[LDA] cubic BiErNi in F-43m, #216 (remark: 4f moments left out): total spin moment = 0.00 μB per formula unit
[r2SCAN+U] triclinic Ca2Mn9O13 in P-1, #2: total spin moment = 0.00 μB per formula unit